| crystal | space group | system | method | result |
|---|---|---|---|---|
| VNi2Ir | I-4m2 | 193Ir Mössbauer spectrum | r2SCAN | isomer shift against Ir metal (Ir) 1.41 mm/s |
| HfFeIrIn | F4̄3m | Mössbauer signal from 193Ir nuclei | r2SCAN | isomer shift against Ir metal (Ir) 0.47 mm/s |
| VIr₂Pt | P4/mmm | Mössbauer signal from 193Ir nuclei | r2SCAN | isomer shift against Ir metal (Ir) 0.42 mm/s |
| Y₃Mg₃Ir₂Al | P6̄2m | Mössbauer signal from 193Ir nuclei | r2SCAN | isomer shift against Ir metal (Ir) 1.87 mm/s |
| Zr₂IrCu | Fm3̄m | Mössbauer signal from 193Ir nuclei | r2SCAN | isomer shift against Ir metal (Ir) 2.11 mm/s; quadrupole splitting (Ir) 0.00 mm/s |
| LiSm₂IrO₆ | P2₁/c | Mössbauer signal from 193Ir nuclei | r2SCAN | isomer shift against Ir metal (Ir) 0.08 mm/s |
| La₄Ir₂Se | R3̄m | Mössbauer signal from 193Ir nuclei | r2SCAN+rVV10 | isomer shift against Ir metal (Ir) 3.73 mm/s |
| CsRb₂IrCl₆ | Pmmn | Mössbauer signal from 193Ir nuclei | r2SCAN+rVV10 | isomer shift against Ir metal (Ir) -2.02 mm/s |